Within DFT (r2SCAN), tetragonal Mn2AgZn9 (space group P4/mmm) is found to have a ΔH_f of -0.1 eV/atom.
triclinic Sc2GeS5 (space group P-1) was studied in DFT (r2SCAN), where its ΔH_f equals -1.5 eV/atom.